According to PBEsol, BaAuInGe$_2$ (I4mm, no. 107) has an in-plane ρλ product of 13.88 10⁻¹⁶ Ω m², a product of resistivity and electron mean free path along the c direction of 25.35 10⁻¹⁶ Ω m², a Poisson's ratio (Voigt–Reuss–Hill average) of 0.312, a polycrystalline longitudinal sound velocity of 3.544 km/s, a v$_t$ (polycrystal) of 1.851 km/s and a Θ$_D$ (elastic) of 214.0 K.
According to PBEsol, YAu$_2$Zn$_3$ (P6/mmm, no. 191) has an in-plane ρλ product of 18.67 10⁻¹⁶ Ω m², a product of resistivity and electron mean free path along the c direction of 12.54 10⁻¹⁶ Ω m², a Poisson's ratio (Voigt–Reuss–Hill average) of 0.316, a polycrystalline longitudinal sound velocity of 4.107 km/s, a v$_t$ (polycrystal) of 2.130 km/s and a Θ$_D$ (elastic) of 273.3 K.
At the PBEsol level, ScVB$_4$ (P6/mmm, no. 191) shows an in-plane ρλ product of 13.60 10⁻¹⁶ Ω m², a product of resistivity and electron mean free path along the c direction of 32.12 10⁻¹⁶ Ω m², a Poisson's ratio (Voigt–Reuss–Hill average) of 0.121, a polycrystalline longitudinal sound velocity of 11.34 km/s, a v$_t$ (polycrystal) of 7.442 km/s and a Θ$_D$ (elastic) of 1184 K.
At the vdW-DF2 level, VTiCN (R3m, no. 160) shows an in-plane ρλ product of 8.180 10⁻¹⁶ Ω m² and a product of resistivity and electron mean free path along the c direction of 14.48 10⁻¹⁶ Ω m².
According to LDA (VWN), face-centered cubic platinum ((111)-plane biaxial strain: +2.25%) has an in-plane ρλ product of 4.021 10⁻¹⁶ Ω m² and a product of resistivity and electron mean free path along the c direction of 3.114 10⁻¹⁶ Ω m².
At the PBEsol level, InAu2Al (P4/mmm) shows an in-plane ρλ product of 8.251 10⁻¹⁶ Ω m² and a product of resistivity and electron mean free path along the c direction of 6.961 10⁻¹⁶ Ω m².
According to PBEsol, ScTiAg (P4/nmm, no. 129) has an in-plane ρλ product of 10.13 10⁻¹⁶ Ω m², a product of resistivity and electron mean free path along the c direction of 22.47 10⁻¹⁶ Ω m², a Poisson's ratio (Voigt–Reuss–Hill average) of 0.321, a polycrystalline longitudinal sound velocity of 4.946 km/s, a v$_t$ (polycrystal) of 2.537 km/s and a Θ$_D$ (elastic) of 319.6 K.
At the r2SCAN+D3(BJ) level, LiAgCu (P3m1, no. 156) (lattice fixed to that of PdAgCu) shows an in-plane ρλ product of 7.382 10⁻¹⁶ Ω m² and a product of resistivity and electron mean free path along the c direction of 16.09 10⁻¹⁶ Ω m².